Crystal, Space group, Method, Remark, Result
VIn3O6, R3, PBEsol, -, unit cell volume (hexagonal axes) 360.9 Å³; number of atoms in the cell 30
ScLiSTe, "P3m1, trigonal", HISS, -, unit cell volume (4 atoms) 95.13 Å³
Sc7IrMo8O32, C2/m, HSE06, -, unit cell volume 1087 Å³; number of atoms in the cell 96
Ga₂Ge₂O₇, "Fd3̄m, cubic", MACE-MPA-0 (machine-learned potential), -, unit cell volume 873.5 Å³; number of formula units Z 8
TaZr₇N₈, "Fm3̄m, cubic", r2SCAN, -, unit cell volume (Z = 4) 758.4 Å³
Fe₄F₁₁, "P1, triclinic", r2SCAN+U, -, unit cell volume 218.8 Å³; number of atoms in the cell 15
SnZrBa₂O₆, "P4/mmm, tetragonal", rigid-ion Morse (force field), -, unit cell volume (10 atoms) 144.3 Å³
Cd₂CaP₂, "P3̄m1, trigonal", PBE, -, unit cell volume (5 atoms) 113.3 Å³
Cu₆MnCr, "P4/mmm, tetragonal", PET-OMat-S (machine-learned potential), not the ground state, unit cell volume 100.9 Å³; number of formula units Z 1
CuAu2GeP2, Pc, r2SCAN+rVV10, -, unit cell volume (Z = 8) 865.4 Å³; volume per atom 18.03 Å³
HgPbTeO₆, "P3̄1c, trigonal", r2SCAN, -, unit cell volume (Z = 2) 249.1 Å³
GaAl4As5, Imm2, SevenNet-0 (machine-learned potential), -, unit cell volume (20 atoms) 471.1 Å³
ZnTe, P6222, LDA+U+SOC, -, unit cell volume 146.8 Å³; number of atoms in the cell 6
Pb₃Y₅, "P6₃/mcm, hexagonal", vdW-DF2, -, unit cell volume (Z = 2) 502.6 Å³
Na2CeNpSe4, P2/m, r2SCAN+rVV10, -, unit cell volume 216.0 Å³; number of atoms in the cell 8; volume per atom 27.00 Å³
hafnium diselenide (HfSe₂), "Pbca, orthorhombic", MS-PBEl, -, unit cell volume 545.1 Å³; number of atoms in the cell 24
AgNiSr₂, "P6₃/mmc, hexagonal", PBEsol, -, unit cell volume (Z = 2) 252.9 Å³
LuLaK₂Te₄, "C2/m, monoclinic", PBEsol, -, unit cell volume 566.7 Å³; number of formula units Z 2; volume per atom 35.42 Å³
GaGeP, "P3m1, trigonal", PBEsol0, -, unit cell volume (6 atoms) 124.2 Å³
lanthanum scandate (LaScO₃), "P3m1, trigonal", PW91, -, unit cell volume 70.68 Å³; number of atoms in the cell 5
Zn₂SrP₂, "P3̄m1, trigonal", r2SCAN+rVV10, -, unit cell volume (Z = 1) 101.2 Å³; volume per atom 20.23 Å³
Al₂MnCr, "P4mm, tetragonal", PBEsol, -, unit cell volume 49.47 Å³; number of formula units Z 1; volume per atom 12.37 Å³
ScAgSe₂, "I4₁/amd, tetragonal", PBE, -, unit cell volume 363.5 Å³; number of formula units Z 4
silver (Ag), "Im3̄m, cubic", GFN1-xTB (tight binding), -, unit cell volume (2 atoms) 38.09 Å³
Al₄Co₂Mn, "R3̄m, rhombohedral", r2SCAN, -, "unit cell volume (hexagonal axes, 21 atoms) 277.8 Å³"
AlHgSc₂, "P4/mmm, tetragonal", SOGGA, -, unit cell volume 79.34 Å³; number of atoms in the cell 4
Ni₄B₃, "Pnma, orthorhombic", r2SCAN+D4, -, unit cell volume 227.6 Å³; number of atoms in the cell 28; volume per atom 8.130 Å³
ZrCoNi4, F-43m, r2SCAN, -, unit cell volume (Z = 4) 296.9 Å³
Ni₄MnCe, "F4̄3m, cubic", r2SCAN, -, unit cell volume 330.5 Å³; number of atoms in the cell 24
C₄H₇NO₆, "P2₁/c, monoclinic", r2SCAN+rVV10, -, unit cell volume (72 atoms) 612.7 Å³; volume per atom 8.510 Å³
AlSrBr₆, "Fm3̄m, cubic", PBEsol, -, unit cell volume 1295 Å³; number of formula units Z 4; volume per atom 40.47 Å³
In₂Cr₅Ti, "P4̄m2, tetragonal", r2SCAN, -, unit cell volume (8 atoms) 114.4 Å³